[r2SCAN meta-GGA] VMnAs2 [Pnnm, #58]: n(As 4p) per atom summed over filled states = 3.9, mean energy of the filled arsenic 4p states measured from the Fermi level = -3.55 eV
[r2SCAN meta-GGA] La5RhSn2 [Pbam, #55]: n(Sn 5s) per atom summed over filled states = 1.4, mean energy of the filled tin 5s states measured from the Fermi level = -6.98 eV, n(Sn 5p) per atom summed over filled states = 3.0, mean energy of the filled tin 5p states measured from the Fermi level = -1.60 eV